Calculated properties

orthorhombic V2RuB2 (space group Cmmm) | the RPA on formation and cohesion (on r2SCAN's orbitals) | formation energy in the random phase approximation: -0.66 eV/atom
Td-WTe2/ML GaSe junction | r2SCAN+rVV10 | work per unit area to rigidly separate the interface: 0.228 J m-2 | monolayer–substrate separation: 3.548 Å | work function Φ of the contact: 4.430 eV | shift of the vacuum level caused by the 2D overlayer: 0.012 eV
tetragonal LaAuGa6 (space group P4/mmm), +3% biaxial strain in the (001) plane | DFT (r2SCAN) | mean atomic volume: 20.4 Å³ per atom
monoclinic K2Ag2TeO6 (space group C2/m) | DFT (r2SCAN) | mean Bader charge on potassium atoms: 0.86 e | mean Bader charge on silver atoms: 0.93 e | mean Bader charge on tellurium atoms: 3.34 e | mean Bader charge on oxygen atoms: -1.15 e
triclinic IrTeSe2 (space group P1) | DFT (r2SCAN) | C11: 76.7 GPa | C12: 23.4 GPa | C13: 33.0 GPa | C22: 154 GPa | C23: 32.9 GPa | C33: 119 GPa
ZnAlSbTe (space group R3m), -1% uniaxial strain along [1-100] | DFT (r2SCAN) | E_strain: 0.688 meV/atom | σ (uniaxial, tension positive): -0.759 GPa
trigonal Al2BPAs2 (space group P3m1) | PET-MAD-S 1.6 (machine-learned potential) | frequency of the lowest Γ-point optical mode (negative values denote imaginary frequencies): 72.46 cm-1 | direction-averaged lattice contribution to the thermal conductivity at 300 K: 18.44 W/(m·K) | in-plane (⊥ c) lattice thermal conductivity at 300 K: 16.80 W/(m·K) | c-axis κ_lat at 300 K: 21.73 W/(m·K) | orientation-averaged phonon thermal conductivity at 300 K for isotopically pure material: 18.46 W/(m·K)
α-Si3N4 (space group P31c), interstitial C, in the growth that favours it most | r2SCAN with HSE06 band edges | formation energy with the Fermi level at midgap: 6.49 eV